Calculated properties

| formula | symmetry | method | remark | result |
|---|---|---|---|---|
| NaGdO<sub>2</sub> | I4<sub>1</sub>/amd | r²SCAN | - | unit cell volume (Z = 4) 226.1 Å³ |
| Sr7Ni2Pd15 | P-3m1 | r²SCAN | - | unit cell volume 466.1 Å³; number of formula units Z 1; volume per atom 19.42 Å³ |
| V3Ru2 | P4/mmm | r²SCAN | - | unit cell volume (10 atoms) 132.5 Å³ |
| Ga<sub>2</sub>AlNP<sub>2</sub> | P3m1 | BEEF-vdW | - | unit cell volume 214.0 Å³; number of formula units Z 2; volume per atom 17.83 Å³ |
| Sn<sub>5</sub>Pb<sub>3</sub>Si<sub>2</sub> | Imm2 | GGA-PBEsol | - | unit cell volume (Z = 2) 666.2 Å³ |
| rutile GeO2 | P42/mnm | GGA-PBEsol | - | unit cell volume (6 atoms) 56.64 Å³ |
| μ-Nb<sub>7</sub>Co<sub>6</sub> | - | PET-OMat-S (machine-learned potential) | - | unit cell volume (hexagonal axes) 563.6 Å³; number of atoms in the cell 39 |
| Sn<sub>5</sub>Ge<sub>3</sub>Pb<sub>2</sub> | Cm | GGA-PBE | - | unit cell volume (20 atoms) 674.2 Å³ |
| Ti<sub>3</sub>W<sub>2</sub>C<sub>4</sub>N | R-3m | r²SCAN | - | unit cell volume (hexagonal axes) 300.0 Å³; number of atoms in the cell 30 |
| Sr<sub>2</sub>P | R-3m | vdW-DF2 | - | unit cell volume (hexagonal axes, Z = 3) 390.4 Å³ |
| Ca2AgSn | Amm2 | GGA-PBE | - | unit cell volume 225.1 Å³; number of atoms in the cell 8 |
| Tl<sub>4</sub>SbAsBi<sub>2</sub> | I-4 | N12 | - | unit cell volume 605.2 Å³; number of formula units Z 2; volume per atom 37.82 Å³ |
| In<sub>2</sub>Sc<sub>3</sub>N<sub>5</sub> | Immm | PET-OMat-S+D3(BJ) (machine-learned potential) | - | unit cell volume (20 atoms) 236.4 Å³ |
| Fr<sub>2</sub>CuAgTiTe<sub>4</sub> | C222 | GGA-PBEsol | - | unit cell volume 603.5 Å³; number of atoms in the cell 18; volume per atom 33.53 Å³ |
| RhCuGaAl | Cmme | r²SCAN | - | unit cell volume (Z = 4) 211.8 Å³ |
| Mo<sub>2</sub>Co<sub>3</sub>Ni<sub>3</sub> | P4mm | GGA-PBE | - | unit cell volume 94.20 Å³; number of atoms in the cell 8 |
| B2 PdAl | - | r2SCAN+rVV10 | - | unit cell volume (2 atoms) 28.18 Å³; volume per atom 14.09 Å³ |
| Ca<sub>2</sub>Ga<sub>6</sub>SiGe | Amm2 | GGA-PBEsol | - | unit cell volume 395.7 Å³; number of formula units Z 2 |
| MgAu<sub>2</sub>O<sub>4</sub> | I4<sub>1</sub>/a | r²SCAN | - | unit cell volume (28 atoms) 331.4 Å³; volume per atom 11.84 Å³ |
| Nb2Ta3Ru3 | R-3m | BLYP | - | unit cell volume (hexagonal axes, Z = 3) 424.4 Å³ |
| VO | Pmmn | r2SCAN+U | - | unit cell volume (Z = 2) 40.04 Å³ |
| YTaO<sub>4</sub> | P-4m2 | SevenNet-l3i5 (machine-learned potential) | - | unit cell volume (Z = 1) 69.72 Å³; volume per atom 11.62 Å³ |
| GeBiTe<sub>2</sub> | R-3m | PET-OMAD-S (machine-learned potential) | doubtful: it relaxed to a cell whose proportions differ from the given one's by over 8% | unit cell volume (hexagonal axes) 344.3 Å³; number of formula units Z 3 |
| NiO | Fm-3m | GGA-PBEsol | not the ground state | unit cell volume 69.59 Å³; number of formula units Z 4 |